DFT results

DFT (PBEsol) run on BaFe2PAs (I4mm), +0.75% [100] uniaxial strain (remark: without LO-TO splitting) finished: highest Γ-point phonon frequency = 421 1/cm